WC gives beta-Ga2O3 (C2/m) a cell volume V of 213.9 Å³, a number of formula units Z of 4 and a volume per atom of 10.69 Å³.